DFT results

We ran r2SCAN on C1 Si4 Sn1 (space group Imm2) (at 8 GPa) (remark: without LO-TO splitting) and found that its maximum zone-center phonon frequency (no LO-TO splitting) is 602 1/cm.
We ran r2SCAN on PbFCl-type PrOCl (space group P4/nmm) (remark: 4f levels left out) and found that its slope of E$_g$ versus pressure is -53.9 meV/GPa, its calculated dE_g/d ln V is 4.38 eV, its calculated volume deformation potential of the minimum direct band gap is 3.85 eV and its modulus of hydrostatic compression is 81.4 GPa.
When a mercury monovacancy in ordered Mg$_{0.25}$Hg$_{0.75}$Te (space group P$\bar{4}$3m) (in the growth that favours it most) is calculated with r²SCAN+rVV10 with HSE06 band edges (remark: further charges may be stable), the formation energy (E$_F$ = E$_g$/2) is 1.30 eV.
We ran r²SCAN+rVV10 on Bi2 Te1 Y3 (space group Immm) and found that its elastic stiffness constant C$_{11}$ is 110 GPa, its elastic stiffness constant C$_{12}$ is 16.8 GPa, its elastic stiffness constant C$_{13}$ is 60.8 GPa, its elastic stiffness constant C$_{22}$ is 158 GPa, its elastic stiffness constant C$_{23}$ is 16.5 GPa and its elastic stiffness constant C$_{33}$ is 109 GPa.
When ordered Mg$_{0.5}$Cd$_{0.5}$Te$_{0.75}$Se$_{0.25}$ (space group C2) is calculated with HSE06, the harmonic average of the effective mass of holes over crystal directions is 0.358 m0, the Hill-averaged shear modulus G$_H$ is 14.70 GPa, the polycrystalline Young's modulus (Hill) is 39.35 GPa, the E$_{mix}$ (ref. MgCdSe$_2$ and MgCdTe$_2$, both I$\bar{4}$2d) is 7.924 meV atom⁻¹, the Poisson's ratio (Hill) is 0.339 and the polycrystalline longitudinal sound velocity is 3.590 km/s.
We ran HSE06 on the Al7 Co2 Fe2 (010) surface (space group C2/m) (3.7 Å film) and found that its N(E) within ~0.2 eV of E$_F$ is 0.318 states/eV per atom, its near-E$_F$ spin polarization is 10.22 % and its maximum site-projected spin moment is 2.665 Bohr magnetons.
We ran r2SCAN on ordered Mg$_{0.5}$Cd$_{0.5}$Se (space group P$\bar{4}$m2) and found that its volumetric mass density is 4.44 g/cc, its energy above the convex hull of competing phases is 5 meV atom⁻¹ and its E$_{coh}$ is 3.07 eV/atom.
When C14H11DyN2O11 (space group P-1) is calculated with r²SCAN+rVV10, the mean net atomic charge of N from Bader analysis is -1.32 e, the mean net atomic charge of H from Bader analysis is 0.45 e, the mean net atomic charge of Dy from Bader analysis is 2.30 e, the mean net atomic charge of C from Bader analysis is 0.66 e and the mean net atomic charge of O from Bader analysis is -1.26 e.
When BaLaCuCmO$_5$ (space group Cmmm) is calculated with r2SCAN, the valence-band separation E$_{v1}$ − E$_{v2}$ within the VBM spin channel is 0.21 eV.
When Hf36Sn18SbP17 (space group P-3m1) is calculated with r2SCAN, the volumetric mass density is 10.26 g/cc, the energy above the convex hull of competing phases is 76 meV atom⁻¹, the E$_{coh}$ is 5.68 eV/atom and the electronic density of states at the Fermi level N(E$_F$) is 0.68 per eV per atom.
When the Cr1 O6 Os1 Tl1 (11$\bar{2}$0) surface (space group P312) (7.6 Å film) is calculated with HSE06, the calculated VBM–CBM gap is 0.9 eV.
We ran GW (G0W0@r²SCAN) on PZO (PbZrO$_3$) (space group Amm2) and found that its calculated smallest direct band-gap energy E$_g$,dir is 4.27 eV, its spectral weight of the quasiparticle peak at the VBM is 0.77, its quasiparticle residue at the bottom of the conduction band is 0.83, its calculated energy gap including spin-orbit interaction is 3.72 eV and its calculated smallest same-k valence-to-conduction gap with SOC is 4.00 eV.
When Ba1 In2 Sn4 (space group Cmmm) is calculated with r2SCAN, the Ba 5p electron count per atom (filled states) is 6.0, the occupied Ba 5p band centre relative to E$_F$ is -14.52 eV, the In 5s electron count per atom (filled states) is 1.2, the occupied In 5s band centre relative to E$_F$ is -5.55 eV, the In 5p electron count per atom (filled states) is 2.1 and the occupied In 5p band centre relative to E$_F$ is -3.41 eV.
When Ag1 Cu2 F8 (space group P2$_1$/c) is calculated with r2SCAN, the electron band mass is 15.00 m0.
In experiments on Pb (Fm-3m), the bulk modulus is 46 GPa (fcc). We ran revPBE on lead (Pb) (space group Fm$\bar{3}$m) and found that its incompressibility is 36 GPa.
We ran r²SCAN+SOC on Au1 Cd4 Zr1 (space group P6/mmm) and found that its N(E) within ~0.2 eV of E$_F$ is 0.469 states/eV per atom.
We ran HSE06+SOC on conduction-band electrons in F3 O4 P1 Sn3 (space group R3) and found that its S (300 K, doping 1e+18 cm⁻³) is -681 μV K⁻¹, its S (300 K, doping 1e+19 cm⁻³) is -483 μV K⁻¹, its S (300 K, doping 1e+20 cm⁻³) is -288 μV K⁻¹ and its S (300 K, doping 1e+21 cm⁻³) is -116 μV K⁻¹.
When magnesium metastannate (MgSnO$_3$) (space group R$\bar{3}$c) is calculated with PBEsol, the min. optical phonon freq. at Γ (imag. as negative) is -211.3 1/cm, the average ε$_∞$ is 4.157, the n$_∞$ (orientational average) is 2.039 and the refractive index difference n$_e$ − n$_o$ is 0.053.
When Sr2Rh4SbAs3 (space group P-4m2) is calculated with r2SCAN, the electronic density of states N(E$_F$) with SO coupling is 0.53 per eV per atom.
We ran r2SCAN on Al3 Au1 Ni1 Pd1 Zr3 (space group P$\bar{6}$) and found that its DOS at the Fermi level is 0.52 per eV per atom.
When B1 Rh6 Sn4 (space group P6$_3$/mmc) is calculated with r2SCAN, the EFG tensor eigenvalue V$_{zz}$ for Rh is -7.05 ×10²¹ V/m², the Rh quadrupolar asymmetry parameter η$_Q$ is 0.49, the EFG tensor eigenvalue V$_{zz}$ for B is -0.24 ×10²¹ V/m², the B quadrupolar asymmetry parameter η$_Q$ is 0.00, the magnitude of the B quadrupole coupling constant is 0.236 MHz and the highest NQR transition frequency for B is 0.118 MHz.
When Cs3TlTh2Te6 (space group C2/m) is calculated with r²SCAN+rVV10, the hull distance is 9 meV atom⁻¹, the E$_{coh}$ is 4.02 eV/atom, the volumetric mass density is 5.91 g/cc and the formation enthalpy with spin-orbit coupling is -1.309 eV/atom.
We ran r²SCAN+rVV10 on copper germanium telluride (Cu$_2$GeTe$_3$) (space group Fdd2) and found that its DOS at the Fermi level is 0.073 per eV per atom.
When a substitutional antimony impurity at the silicon site in a-ZrSiO$_4$ (mean over sites) is calculated with HSE06 (remark: this method failed its lab check; a learned potential made the glass), the charge-state transition level (+1/0) referenced to the VBM is 3.25 eV, the charge-state transition level (+1/0) under the CBM is 2.32 eV, the charge-state transition level (0/-1) referenced to the VBM is 2.18 eV, the charge-state transition level (0/-1) under the CBM is 3.39 eV, the charge-state transition level (+1/-1) referenced to the VBM is 2.71 eV and the charge-state transition level (+1/-1) under the CBM is 2.85 eV.
When HfSnS4 (space group P3m1) (+3% uniaxial strain along [1-100]) is calculated with HSE06+D3, the avg. transverse strain ε$_T$ is -0.602 %.
When C$_7$H$_8$CuIN$_2$O (space group P$\bar{1}$) is calculated with r²SCAN+rVV10, the elastic stiffness constant C$_{24}$ is 1.3 GPa, the elastic stiffness constant C$_{25}$ is 2.0 GPa, the elastic stiffness constant C$_{26}$ is -3.8 GPa, the elastic stiffness constant C$_{34}$ is -1.5 GPa, the elastic stiffness constant C$_{35}$ is -1.0 GPa and the elastic stiffness constant C$_{36}$ is 1.9 GPa.
When Ge1 P2 Pt2 S1 (space group Pca2$_1$) is calculated with HSE06, the calculated smallest direct band-gap energy E$_g$,dir is 1.50 eV, the volumetric mass density is 9.56 g/cc and the energy above the convex hull of competing phases is 27 meV atom⁻¹.
We ran WC on a (110) surface slab of ordered AlP$_{0.5}$As$_{0.5}$ (about 8 Å thick) and found that its electron affinity (EA) is 4.4 eV.
When Cu1 F6 Ge1 (space group P$\bar{1}$) (at 600 K) is calculated with r2SCAN, the lattice thermal conductivity (k$_L$) is 2.7 W/(m·K), the isotopically pure lattice thermal conductivity is 2.7 W/(m·K), the lattice thermal conductivity at a grain size of 100 nm is 2.5 W/(m·K), the thermal diffusivity due to phonons is 0.80 mm²/s, the constant-volume heat capacity is 3.34 MJ/(m³ K) and the heat-capacity-weighted phonon–phonon linewidth in per cent of frequency is 6.5.
When Ag2 Mo3 O16 Se3 (space group C2) is calculated with GW (G0W0@r²SCAN), the calculated VBM–CBM gap is 4.2 eV.
We ran vdW-DF-C09 on ScIn2Ga2N5 (space group Imm2) and found that its atomic volume is 14 Å³/atom.
When interstitial Na in amorphous AlN (mean over sites) is calculated with HSE06 (remark: this method failed its lab check in oxides; a learned potential made the glass; the carrier often lies away from the defect), the charge-state transition level (+1/0) referenced to the VBM is 3.07 eV and the charge-state transition level (+1/0) under the CBM is 0.45 eV.